At the r²SCAN+rVV10 level, Tl8K2Se5 in C2, monoclinic shows a total spin moment of 0.00 μB/formula unit.

At the mBEEF level, Co4FeNb in F-43m, cubic (remark: another spin order may be lower) shows a total spin moment of 8.00 μB/formula unit.

At the r2SCAN level, Ru4TiSi5 in P4/mmm, tetragonal shows a total spin moment of 0.00 μB/formula unit.

According to r2SCAN, NiYC2 in Amm2, orthorhombic has a total spin moment of 0.00 μB/formula unit.

At the HSE06 level, MoFe in P4/nmm, tetragonal (remark: not the ground state) shows a total spin moment of 2.62 μB/formula unit.

At the PBE level, PtNa2 in I4/mcm, tetragonal shows a total spin moment of 0.00 μB/formula unit.

At the PBE+U level, V4Co3MgO12 in C2/m, monoclinic (remark: another spin order may be lower) shows a total spin moment of 3.0 μB/formula unit.

According to r²SCAN+rVV10, InMgAgSe3 in C2221, orthorhombic has a total spin moment of 0.00 μB/formula unit.

At the HSE06 level, RbYO2 in R-3m shows a total spin moment of 0.00 μB/formula unit.

According to r²SCAN+rVV10, Ga7Se10 in C2 has a total spin moment of 0.00 μB/formula unit.

At the HSE06 level, In2Ni2Co2ZrHf in P-4m2, tetragonal (remark: another spin order may be lower) shows a total spin moment of 4.0 μB/formula unit.

At the r²SCAN+rVV10 level, ReOF4 in C2/c, monoclinic shows a total spin moment of 0.00 μB/formula unit.

At the AM05 level, SrMn7O12 in Im-3 shows a total spin moment of 26.75 μB/formula unit.

According to r²SCAN+U, CsFeMo2O8 in P-3m1 has a total spin moment of 0.00 μB/formula unit.

According to r²SCAN+rVV10, HgMg2Te3 in Imm2, orthorhombic has a total spin moment of 0.00 μB/formula unit.

At the PBE level, InRh2La in Fm-3m, cubic shows a total spin moment of 0.00 μB/formula unit.